First-principles data

With r2SCAN, we obtain for Li2TaNbO6 (space group R3) a fixed-lattice el-ph contribution to dE_g/dT at 300 K of -0.94 meV/K, an explicit (electron-phonon) part of the zero-point shift of Eg of -659 meV and a vibrational correction to the static bandgap at 300 K without lattice expansion of -819 meV. With r2SCAN, we obtain for Ag2GaAlO4 (space group P-3m1) a fixed-lattice el-ph contribution to dE_g/dT at 300 K of -0.24 meV/K, an explicit (electron-phonon) part of the zero-point shift of Eg of -215 meV and a vibrational correction to the static bandgap at 300 K without lattice expansion of -253 meV. With r2SCAN, we obtain for SrTaSbO6 (space group P-31c) a fixed-lattice el-ph contribution to dE_g/dT at 300 K of -0.87 meV/K, an explicit (electron-phonon) part of the zero-point shift of Eg of -585 meV and a vibrational correction to the static bandgap at 300 K without lattice expansion of -741 meV. Calculations on Ga3AlSb4 (space group P-43m) with r2SCAN yield a fixed-lattice el-ph contribution to dE_g/dT at 300 K of -0.27 meV/K, an explicit (electron-phonon) part of the zero-point shift of Eg of -29 meV and a vibrational correction to the static bandgap at 300 K without lattice expansion of -92 meV. With r2SCAN, we obtain for Y6WO12 (space group R-3) a fixed-lattice el-ph contribution to dE_g/dT at 300 K of -0.99 meV/K, an explicit (electron-phonon) part of the zero-point shift of Eg of -934 meV and a vibrational correction to the static bandgap at 300 K without lattice expansion of -1116 meV. Calculations on Sc2O2BrCl (space group Pmm2) with r2SCAN yield a fixed-lattice el-ph contribution to dE_g/dT at 300 K of -0.87 meV/K, an explicit (electron-phonon) part of the zero-point shift of Eg of -454 meV and a vibrational correction to the static bandgap at 300 K without lattice expansion of -624 meV. Calculations on CuBe2GaSe4 (space group I-42m) with r2SCAN yield a temperature derivative of the energy gap at 300 K of -0.37 meV/K, a band gap ZPR of -96 meV, a band gap renormalization at 300 K of -167 meV, a thermal shift of the energy gap on going from 0 to 300 K of -71 meV and a directionally averaged high-frequency permittivity of 7.00. With r2SCAN, we obtain for AlSb a fixed-lattice el-ph contribution to dE_g/dT at 300 K of -0.37 meV/K, an explicit (electron-phonon) part of the zero-point shift of Eg of -54 meV and a vibrational correction to the static bandgap at 300 K without lattice expansion of -133 meV.